Computed values

With GGA-PBE, we obtain for Co2MoV (Fm-3m) a total magnetization per formula unit of 4.39 μ_B.